First-principles data

When ScMgAu4 (C2/m) is calculated with r²SCAN, the mean Bader charge (Sc) is 1.71 e, the mean Bader charge (Mg) is 1.64 e and the mean Bader charge (Au) is -0.84 e. We ran r2SCAN+U on KFeAs2O7 (P-1) and found that its mean Bader charge (K) is 0.89 e, its mean Bader charge (Fe) is 2.05 e, its mean Bader charge (As) is 2.83 e and its mean Bader charge (O) is -1.23 e. We ran r²SCAN on PtCu2Sn8 (C2/m) and found that its mean Bader charge (Pt) is -1.12 e, its mean Bader charge (Cu) is -0.15 e and its mean Bader charge (Sn) is 0.18 e. We ran r²SCAN on the Pd-Al-Sn compound Pd14AlSn (P4/mmm) and found that its mean Bader charge (Pd) is -0.20 e, its mean Bader charge (Al) is 1.78 e and its mean Bader charge (Sn) is 0.96 e. We ran r²SCAN on the Ca-Pd-In-Ga compound Ca2Pd3InGa4 (P-4m2) and found that its mean Bader charge (Ca) is 1.43 e, its mean Bader charge (Pd) is -1.02 e, its mean Bader charge (In) is 0.05 e and its mean Bader charge (Ga) is 0.04 e. When the scandium zirconium phosphide ScZr5P6 (C2/m) is calculated with r²SCAN, the mean Bader charge (Sc) is 1.65 e, the mean Bader charge (Zr) is 1.77 e and the mean Bader charge (P) is -1.75 e. We ran r2SCAN+rVV10 on La6SiP2Se3 (C2/m) and found that its mean Bader charge (La) is 1.62 e, its mean Bader charge (Si) is -1.88 e, its mean Bader charge (P) is -1.82 e and its mean Bader charge (Se) is -1.41 e. When the Sr-Ca-Mg compound Sr12Ca3Mg (P4/mmm) is calculated with r²SCAN, the mean Bader charge (Sr) is 0.50 e, the mean Bader charge (Ca) is -1.34 e and the mean Bader charge (Mg) is -2.02 e. When the Pd-Pt-Zn compound PdPt12Zn3 (P4/mmm) is calculated with r²SCAN, the mean Bader charge (Pd) is 0.19 e, the mean Bader charge (Pt) is -0.22 e and the mean Bader charge (Zn) is 0.82 e. We ran r²SCAN on BaRuVO6 (P312) and found that its mean Bader charge (Ba) is 1.71 e, its mean Bader charge (Ru) is 2.15 e, its mean Bader charge (V) is 2.35 e and its mean Bader charge (O) is -1.04 e. When La2RuPN (P4/nmm) is calculated with r²SCAN, the mean Bader charge (La) is 1.46 e, the mean Bader charge (Ru) is -0.24 e, the mean Bader charge (P) is -0.86 e and the mean Bader charge (N) is -1.83 e. When the W-Ni-Ir compound W2Ni3Ir4 (C2/m) is calculated with r²SCAN, the mean Bader charge (W) is 1.19 e, the mean Bader charge (Ni) is 0.04 e and the mean Bader charge (Ir) is -0.63 e.